First-principles data

DFT-r2SCAN predicts that Hf2WRe3 (space group P63/mmc) has a unit cell volume (Z = 2) of 209.0 Å³ and a volume per atom of 17.42 Å³.
DFT-r2SCAN predicts that ReP (space group P-6m2) has a unit cell volume (2 atoms) of 28.34 Å³.
r2SCAN+rVV10 predicts that Na3TlCl6 (space group C2) has a unit cell volume of 507.2 Å³, a number of formula units Z of 2 and a volume per atom of 25.36 Å³.
N12 gives InGaO2 (space group R-3m) a unit cell volume (hexagonal axes, 12 atoms) of 150.8 Å³ and a volume per atom of 12.57 Å³.